DFT results

(10-10) CsK2ScP2O8 surface (P-3m1, #164), top layer K (out of KPO), then O, PO (out of KPO) and 2 O, from the bulk band edges by HSE06 -> E_vac − E_VBM 5.8 eV